Computed values

With r²SCAN+U, we obtain for TlNiPtO4 (Imma) a μ_Tl of -0.05 μ_B, a μ_Ni of 1.68 μ_B and a μ_Pt of -0.07 μ_B.

Calculations on ordered Hf0.5Ti1.5N (Amm2) with r²SCAN yield an interband contribution to ε2 at 0.5 eV of 30, an interband contribution to ε2 at 0.75 eV of 28, an interband contribution to ε2 at 1 eV of 26, an interband contribution to ε2 at 1.25 eV of 21, an interband contribution to ε2 at 1.5 eV of 17 and an interband contribution to ε2 at 2 eV of 18.